Calculated properties

r2SCAN gives BaSr4Au2O8 in I4/mmm, no. 139 (at 300 K) a median free path ℓ of the phonons that carry heat of 23 nm, a median group velocity of heat-carrying phonons of 2.8 km/s and a median relaxation time of heat-carrying phonons of 8.5 ps.
r2SCAN predicts that CdTh(AsO4)2 in I-4m2, no. 119 has an As 4s orbital occupancy per atom of 0.5, a VBM-referenced center of mass of the occupied As 4s partial DOS of -7.90 eV, an As 4p orbital occupancy per atom of 1.1, a VBM-referenced center of mass of the occupied As 4p partial DOS of -4.17 eV, an O 2p orbital occupancy per atom of 4.9 and a VBM-referenced center of mass of the occupied O 2p partial DOS of -1.88 eV.
r²SCAN+U gives NaCr2MoF8 in C2/m, no. 12 an antiferromagnetic transition temperature of 30 K, a T_MF of 46 K, a Curie-Weiss temperature θ_CW of 6.0 K, a width of the magnon spectrum of 9.2 meV, a maximum magnon velocity v_max of 1.2 km/s and a lowest magnon propagation speed of 0.71 km/s.
r2SCAN gives CdHg4Te5 in I-4m2, no. 119 a wavenumber of the lowest-lying optical phonon at the Brillouin zone centre (negative if imaginary) of 16.44 cm^-1.